DFT results

Mg3RhCd2 in P4/mmm
functional: r2SCAN
unit cell volume: 110.8 Å³
number of atoms in the cell: 6

B1 C1 Sc2 Ta1 in C2
functional: HSE06
conventional cell volume: 307.4 Å³
number of atoms in the cell: 20

B2 Be1 Mg2 O6 in Pnn2
functional: MACE-MPA-0 (machine-learned potential)
unit-cell volume: 192.1 Å³
number of atoms in the cell: 22

Ag4 Pd5 in I4/m
functional: r2SCAN
unit-cell volume (18 atoms): 288.3 Å³